First-principles data

[r²SCAN+U+rVV10] Cs2NaMoBr6 in Fm-3m, no. 225: constant-volume heat capacity (Cv, 50 K) = 145 J/(mol K), constant-volume heat capacity (Cv, 100 K) = 204 J/(mol K), constant-volume heat capacity (Cv, 200 K) = 235 J/(mol K), constant-volume heat capacity (Cv, 298 K) = 243 J/(mol K), constant-volume heat capacity (Cv, 600 K) = 248 J/(mol K), constant-volume heat capacity (Cv, 1000 K) = 249 J/(mol K)
[r²SCAN] α-cristobalite BeF2 in P41212: constant-volume heat capacity (Cv, 50 K) = 9.0 J/(mol K), constant-volume heat capacity (Cv, 100 K) = 20.7 J/(mol K), constant-volume heat capacity (Cv, 200 K) = 37.8 J/(mol K), constant-volume heat capacity (Cv, 298 K) = 49.5 J/(mol K), constant-volume heat capacity (Cv, 600 K) = 65.7 J/(mol K), constant-volume heat capacity (Cv, 1000 K) = 71.1 J/(mol K); vs expt.: BeF2 (phase not stated): heat capacity = 51.8 J/(mol K) (298 K)
[r²SCAN] spinel Hf3N4: constant-volume heat capacity (Cv, 50 K) = 26.6 J/(mol K), constant-volume heat capacity (Cv, 100 K) = 59.5 J/(mol K), constant-volume heat capacity (Cv, 200 K) = 105.0 J/(mol K), constant-volume heat capacity (Cv, 298 K) = 132.3 J/(mol K), constant-volume heat capacity (Cv, 600 K) = 161.7 J/(mol K), constant-volume heat capacity (Cv, 1000 K) = 169.4 J/(mol K)
[r²SCAN+U] Zn2Mn3O8 in P63mc, no. 186: constant-volume heat capacity (Cv, 50 K) = 21 J/(mol K), constant-volume heat capacity (Cv, 100 K) = 74 J/(mol K), constant-volume heat capacity (Cv, 200 K) = 173 J/(mol K), constant-volume heat capacity (Cv, 298 K) = 233 J/(mol K), constant-volume heat capacity (Cv, 600 K) = 296 J/(mol K), constant-volume heat capacity (Cv, 1000 K) = 313 J/(mol K)
[r²SCAN] Pt6Si5 in P21/m: constant-volume heat capacity (Cv, 50 K) = 80 J/(mol K), constant-volume heat capacity (Cv, 100 K) = 154 J/(mol K), constant-volume heat capacity (Cv, 200 K) = 223 J/(mol K), constant-volume heat capacity (Cv, 298 K) = 248 J/(mol K), constant-volume heat capacity (Cv, 600 K) = 267 J/(mol K), constant-volume heat capacity (Cv, 1000 K) = 272 J/(mol K)
[r²SCAN] ordered Sr0.5Ca0.5Al2O4 in Imm2, no. 44: constant-volume heat capacity (Cv, 50 K) = 18.2 J/(mol K), constant-volume heat capacity (Cv, 100 K) = 47.6 J/(mol K), constant-volume heat capacity (Cv, 200 K) = 92.4 J/(mol K), constant-volume heat capacity (Cv, 298 K) = 120.4 J/(mol K), constant-volume heat capacity (Cv, 600 K) = 156.1 J/(mol K), constant-volume heat capacity (Cv, 1000 K) = 167.3 J/(mol K)
[r²SCAN] CuP2O6 in C2/c, no. 15: constant-volume heat capacity (Cv, 50 K) = 23.4 J/(mol K), constant-volume heat capacity (Cv, 100 K) = 57.6 J/(mol K), constant-volume heat capacity (Cv, 200 K) = 109.8 J/(mol K), constant-volume heat capacity (Cv, 298 K) = 142.2 J/(mol K), constant-volume heat capacity (Cv, 600 K) = 190.8 J/(mol K), constant-volume heat capacity (Cv, 1000 K) = 209.7 J/(mol K)
[r²SCAN] B2 ScRh in Pm-3m, no. 221: constant-volume heat capacity (Cv, 50 K) = 11.2 J/(mol K), constant-volume heat capacity (Cv, 100 K) = 30.0 J/(mol K), constant-volume heat capacity (Cv, 200 K) = 43.2 J/(mol K), constant-volume heat capacity (Cv, 298 K) = 46.6 J/(mol K), constant-volume heat capacity (Cv, 600 K) = 49.0 J/(mol K), constant-volume heat capacity (Cv, 1000 K) = 49.6 J/(mol K)
[r²SCAN+U] CaMnO3 in R-3, no. 148: constant-volume heat capacity (Cv, 50 K) = 9.0 J/(mol K), constant-volume heat capacity (Cv, 100 K) = 31.0 J/(mol K), constant-volume heat capacity (Cv, 200 K) = 71.0 J/(mol K), constant-volume heat capacity (Cv, 298 K) = 93.0 J/(mol K), constant-volume heat capacity (Cv, 600 K) = 115.0 J/(mol K), constant-volume heat capacity (Cv, 1000 K) = 121.0 J/(mol K)
[r²SCAN] Ba3Ga3NbSi2O14 in P321: constant-volume heat capacity (Cv, 50 K) = 87 J/(mol K), constant-volume heat capacity (Cv, 100 K) = 198 J/(mol K), constant-volume heat capacity (Cv, 200 K) = 340 J/(mol K), constant-volume heat capacity (Cv, 298 K) = 423 J/(mol K), constant-volume heat capacity (Cv, 600 K) = 522 J/(mol K), constant-volume heat capacity (Cv, 1000 K) = 552 J/(mol K)
[r²SCAN] NaAlO2 in P41212, no. 92: constant-volume heat capacity (Cv, 50 K) = 9.6 J/(mol K), constant-volume heat capacity (Cv, 100 K) = 28.8 J/(mol K), constant-volume heat capacity (Cv, 200 K) = 56.0 J/(mol K), constant-volume heat capacity (Cv, 298 K) = 71.6 J/(mol K), constant-volume heat capacity (Cv, 600 K) = 90.4 J/(mol K), constant-volume heat capacity (Cv, 1000 K) = 96.0 J/(mol K); vs expt.: NaAlO2 (Pna21): heat capacity = 17.61 cal/(mol K) (298 K)
[r²SCAN] antiperovskite Ca3PN in Pnma, no. 62: constant-volume heat capacity (Cv, 50 K) = 22.5 J/(mol K), constant-volume heat capacity (Cv, 100 K) = 60.5 J/(mol K), constant-volume heat capacity (Cv, 200 K) = 98.0 J/(mol K), constant-volume heat capacity (Cv, 298 K) = 111.0 J/(mol K), constant-volume heat capacity (Cv, 600 K) = 121.0 J/(mol K), constant-volume heat capacity (Cv, 1000 K) = 123.5 J/(mol K)
[r²SCAN] Sr2CdWO6 in P21/c: constant-volume heat capacity (Cv, 50 K) = 47 J/(mol K), constant-volume heat capacity (Cv, 100 K) = 105 J/(mol K), constant-volume heat capacity (Cv, 200 K) = 170 J/(mol K), constant-volume heat capacity (Cv, 298 K) = 203 J/(mol K), constant-volume heat capacity (Cv, 600 K) = 235 J/(mol K), constant-volume heat capacity (Cv, 1000 K) = 244 J/(mol K)
[r²SCAN+rVV10] ordered W0.5Mo0.5TeS in P-6m2, no. 187: constant-volume heat capacity (Cv, 50 K) = 16.5 J/(mol K), constant-volume heat capacity (Cv, 100 K) = 38.4 J/(mol K), constant-volume heat capacity (Cv, 200 K) = 60.3 J/(mol K), constant-volume heat capacity (Cv, 298 K) = 67.5 J/(mol K), constant-volume heat capacity (Cv, 600 K) = 72.9 J/(mol K), constant-volume heat capacity (Cv, 1000 K) = 74.1 J/(mol K)
[r²SCAN] BiInTa2O8 in P-1: constant-volume heat capacity (Cv, 50 K) = 46 J/(mol K), constant-volume heat capacity (Cv, 100 K) = 107 J/(mol K), constant-volume heat capacity (Cv, 200 K) = 191 J/(mol K), constant-volume heat capacity (Cv, 298 K) = 234 J/(mol K), constant-volume heat capacity (Cv, 600 K) = 278 J/(mol K), constant-volume heat capacity (Cv, 1000 K) = 292 J/(mol K)
[r²SCAN+U] Cr2TiO4 in I41/amd: constant-volume heat capacity (Cv, 50 K) = 21.7 J/(mol K), constant-volume heat capacity (Cv, 100 K) = 56.7 J/(mol K), constant-volume heat capacity (Cv, 200 K) = 106.4 J/(mol K), constant-volume heat capacity (Cv, 298 K) = 133.0 J/(mol K), constant-volume heat capacity (Cv, 600 K) = 161.7 J/(mol K), constant-volume heat capacity (Cv, 1000 K) = 169.4 J/(mol K)
[r²SCAN+rVV10] CeSe2Br2 in C2/m, no. 12: constant-volume heat capacity (Cv, 50 K) = 61.5 J/(mol K), constant-volume heat capacity (Cv, 100 K) = 97.0 J/(mol K), constant-volume heat capacity (Cv, 200 K) = 115.5 J/(mol K), constant-volume heat capacity (Cv, 298 K) = 120.5 J/(mol K), constant-volume heat capacity (Cv, 600 K) = 123.5 J/(mol K), constant-volume heat capacity (Cv, 1000 K) = 124.5 J/(mol K)
[r²SCAN+U] Na3Co(CO3)2Cl in Fd-3, no. 203: constant-volume heat capacity (Cv, 50 K) = 44 J/(mol K), constant-volume heat capacity (Cv, 100 K) = 124 J/(mol K), constant-volume heat capacity (Cv, 200 K) = 195 J/(mol K), constant-volume heat capacity (Cv, 298 K) = 229 J/(mol K), constant-volume heat capacity (Cv, 600 K) = 281 J/(mol K), constant-volume heat capacity (Cv, 1000 K) = 306 J/(mol K)
[r²SCAN] Sr2CoScPO3 in P4/nmm, no. 129: constant-volume heat capacity (Cv, 50 K) = 36.0 J/(mol K), constant-volume heat capacity (Cv, 100 K) = 88.0 J/(mol K), constant-volume heat capacity (Cv, 200 K) = 144.8 J/(mol K), constant-volume heat capacity (Cv, 298 K) = 168.8 J/(mol K), constant-volume heat capacity (Cv, 600 K) = 190.4 J/(mol K), constant-volume heat capacity (Cv, 1000 K) = 196.0 J/(mol K)
[r²SCAN] ErCu3O2(SeO3)2Cl in Pmmn: constant-volume heat capacity (Cv, 50 K) = 72 J/(mol K), constant-volume heat capacity (Cv, 100 K) = 148 J/(mol K), constant-volume heat capacity (Cv, 200 K) = 242 J/(mol K), constant-volume heat capacity (Cv, 298 K) = 292 J/(mol K), constant-volume heat capacity (Cv, 600 K) = 348 J/(mol K), constant-volume heat capacity (Cv, 1000 K) = 364 J/(mol K)
[r²SCAN] Cu2ZrTe2S in C2/m, no. 12: constant-volume heat capacity (Cv, 50 K) = 52.2 J/(mol K), constant-volume heat capacity (Cv, 100 K) = 101.4 J/(mol K), constant-volume heat capacity (Cv, 200 K) = 133.2 J/(mol K), constant-volume heat capacity (Cv, 298 K) = 141.6 J/(mol K), constant-volume heat capacity (Cv, 600 K) = 147.6 J/(mol K), constant-volume heat capacity (Cv, 1000 K) = 148.8 J/(mol K)
[r²SCAN+rVV10] Ag3VSeS3 in R3m, no. 160: constant-volume heat capacity (Cv, 50 K) = 68.8 J/(mol K), constant-volume heat capacity (Cv, 100 K) = 117.6 J/(mol K), constant-volume heat capacity (Cv, 200 K) = 166.4 J/(mol K), constant-volume heat capacity (Cv, 298 K) = 182.4 J/(mol K), constant-volume heat capacity (Cv, 600 K) = 195.2 J/(mol K), constant-volume heat capacity (Cv, 1000 K) = 197.6 J/(mol K)
[r²SCAN+rVV10] C6H6NO8PrS in P-1: constant-volume heat capacity (Cv, 50 K) = 46 J/(mol K), constant-volume heat capacity (Cv, 100 K) = 115 J/(mol K), constant-volume heat capacity (Cv, 200 K) = 202 J/(mol K), constant-volume heat capacity (Cv, 298 K) = 271 J/(mol K), constant-volume heat capacity (Cv, 600 K) = 405 J/(mol K), constant-volume heat capacity (Cv, 1000 K) = 478 J/(mol K)
[r²SCAN] Cu3B7O13Br in F-43c, no. 219: constant-volume heat capacity (Cv, 50 K) = 43 J/(mol K), constant-volume heat capacity (Cv, 100 K) = 108 J/(mol K), constant-volume heat capacity (Cv, 200 K) = 230 J/(mol K), constant-volume heat capacity (Cv, 298 K) = 326 J/(mol K), constant-volume heat capacity (Cv, 600 K) = 487 J/(mol K), constant-volume heat capacity (Cv, 1000 K) = 552 J/(mol K)